Na–O in Al18Ga18N36 was studied in HSE06 level and multiphonon plus radiative capture, with detailed balance, where its peak temperature in the DLTS spectrum equals 721 K.